- AlGa2InO6 (R-3, #148): TM directional harmonic mean hole mass ⟨1/mh*⟩⁻¹ 1.864 mₑ
- MgCa3C4N8 (R-3m, #166): DFT-PBEsol directional harmonic mean hole mass ⟨1/mh*⟩⁻¹ 0.881 mₑ, isotropic shear modulus μ (Hill approximation) 21.86 GPa, Young's modulus E in the Hill approximation 60.06 GPa, C11 110.7 GPa, C12 39.32 GPa
- ZrZnIn2N4 (Pm, #6): DFT (r2SCAN) directional harmonic mean hole mass ⟨1/mh*⟩⁻¹ 0.444 mₑ
- C6H6O7 (P212121, #19), at a pressure of 0.5 GPa: r2SCAN+D3(BJ) (remark: doubtful) directional harmonic mean hole mass ⟨1/mh*⟩⁻¹ 7.510 mₑ
- In4YP5 (I-4m2, #119): optB86b-vdW directional harmonic mean hole mass ⟨1/mh*⟩⁻¹ 0.368 mₑ
- HfZnS2O (Cc, #9): DFT-PBEsol directional harmonic mean hole mass ⟨1/mh*⟩⁻¹ 0.547 mₑ, isotropic shear modulus μ (Hill approximation) 46.28 GPa, Young's modulus E in the Hill approximation 122.5 GPa, maximum zone-centre phonon frequency ω_max of the modelled cell 667.2 cm^-1, Voigt-Reuss-Hill Poisson ratio ν_VRH 0.323, isotropic aggregate VP 5.304 km/s
- wurtzite LiBr, at a pressure of 1.5 GPa: DFT (r2SCAN) directional harmonic mean hole mass ⟨1/mh*⟩⁻¹ 1.081 mₑ
- B3N2P (Imm2, #44): AM05 (remark: doubtful) directional harmonic mean hole mass ⟨1/mh*⟩⁻¹ 0.311 mₑ
- C2H10N2OTe3W (P21/c, #14): rVV10 (remark: doubtful) directional harmonic mean hole mass ⟨1/mh*⟩⁻¹ 1.540 mₑ
- Hg2Mg2SeTe3 (P-4m2, #115): DFT-PBEsol directional harmonic mean hole mass ⟨1/mh*⟩⁻¹ 0.172 mₑ, isotropic shear modulus μ (Hill approximation) 12.35 GPa, Young's modulus E in the Hill approximation 33.65 GPa, C11 63.09 GPa, C12 24.17 GPa
- BaSeBr (Immm, #71): MS1 directional harmonic mean hole mass ⟨1/mh*⟩⁻¹ 2.127 mₑ
- InSc2LuN4 (Pmmm, #47): DFT-PBEsol directional harmonic mean hole mass ⟨1/mh*⟩⁻¹ 0.525 mₑ, isotropic shear modulus μ (Hill approximation) 129.3 GPa, Young's modulus E in the Hill approximation 318.1 GPa, Voigt-Reuss-Hill Poisson ratio ν_VRH 0.230, isotropic aggregate VP 7.001 km/s
- CS2 (Pnma, #62): rev-vdW-DF2 directional harmonic mean hole mass ⟨1/mh*⟩⁻¹ 1.564 mₑ
- AuYCa2O6 (Fm-3m, #225): DFT-PBEsol (remark: doubtful) directional harmonic mean hole mass ⟨1/mh*⟩⁻¹ 1.921 mₑ
- CaSb2O4 (I4/mmm, #139), lattice fixed to that of CaIn2O4: SCAN (remark: doubtful) directional harmonic mean hole mass ⟨1/mh*⟩⁻¹ 1.903 mₑ
- SnSc2Se2Te2 (C2), C2 order: DFT (LDA) directional harmonic mean hole mass ⟨1/mh*⟩⁻¹ 0.325 mₑ
- CaMgTi4O10 (Amm2), -1% uniaxial strain along [001]: DFT (r2SCAN) directional harmonic mean hole mass ⟨1/mh*⟩⁻¹ 2.483 mₑ, ΔE vs. the undeformed cell 0.448 meV/atom, σ (uniaxial, tension positive) -1.037 GPa
- BeMgSe2 (I-42d, #122): r2SCAN+D3(BJ) directional harmonic mean hole mass ⟨1/mh*⟩⁻¹ 0.566 mₑ
- NaLiSc2S4 (P3m1): MS2 directional harmonic mean hole mass ⟨1/mh*⟩⁻¹ 0.558 mₑ
- KInS (P21/m): DFT-PBEsol directional harmonic mean hole mass ⟨1/mh*⟩⁻¹ 0.423 mₑ, isotropic shear modulus μ (Hill approximation) 12.11 GPa, Young's modulus E in the Hill approximation 29.51 GPa, Voigt-Reuss-Hill Poisson ratio ν_VRH 0.219, isotropic aggregate VP 3.065 km/s
- Cs2Rb2HgSb2 (R-3m): DFT (r2SCAN) directional harmonic mean hole mass ⟨1/mh*⟩⁻¹ 1.274 mₑ
- Zn4PbS3Se2 (R3m, #160): DFT (r2SCAN) directional harmonic mean hole mass ⟨1/mh*⟩⁻¹ 0.494 mₑ
- CuAu-ordered In0.5Ga0.5P (P-4m2, #115): mBJ directional harmonic mean hole mass ⟨1/mh*⟩⁻¹ 0.282 mₑ
- chalcopyrite SnMgSb2: DFT (r2SCAN) directional harmonic mean hole mass ⟨1/mh*⟩⁻¹ 0.144 mₑ, isotropic shear modulus μ (Hill approximation) 18.57 GPa, Young's modulus E in the Hill approximation 48.38 GPa, C11 57.13 GPa, C12 32.48 GPa